First-principles data

B2 ScRh was studied in r2SCAN, where its volume of the conventional unit cell (Z = 1) equals 33.10 Å³ and its volume per atom equals 16.55 Å³.

Within r2SCAN, NaLiZn4Ta4F30 in P2/c is found to have a volume of the conventional unit cell (80 atoms) of 1121 Å³ and a volume per atom of 14.01 Å³.

NiCo₂S₄ in Fd3̄m was studied in r2SCAN, where its volume of the conventional unit cell equals 804.2 Å³ and its number of atoms in the cell equals 56.

C₁₂H₁₀Br₃N₃O₂ in P1̄ was studied in r²SCAN+rVV10, where its volume of the conventional unit cell (Z = 2) equals 681.6 Å³.

Within HSEsol+SOC, Pt₃Cu in P6₃/mmc is found to have a volume of the conventional unit cell (8 atoms) of 112.5 Å³.

Within r2SCAN, Ti₂PtAl₃ in Cmmm is found to have a volume of the conventional unit cell of 184.1 Å³ and a number of formula units Z of 2.

Within r²SCAN+rVV10, TiV2O4 in Cmmm is found to have a volume of the conventional unit cell of 147.3 Å³ and a number of formula units Z of 2.

Within vdW-DF-cx, NbVSi₂ in Immm is found to have a volume of the conventional unit cell (8 atoms) of 114.6 Å³ and a volume per atom of 14.32 Å³.

Within PET-MAD-S 1.6 (machine-learned potential), W₃GeSi₅ in I4mm is found to have a volume of the conventional unit cell of 245.1 Å³ and a number of formula units Z of 2.

Within r2SCAN, Ba₂FeH₆ in Fm3̄m is found to have a volume of the conventional unit cell (Z = 4) of 483.5 Å³.

Within PBEsol, Ga₃AlNAs₃ in Pmm2 is found to have a volume of the conventional unit cell (Z = 1) of 152.3 Å³.

Within PET-MAD-S 1.6 (machine-learned potential), LiMgC12 in P6/mmm is found to have a volume of the conventional unit cell of 119.8 Å³ and a number of formula units Z of 1.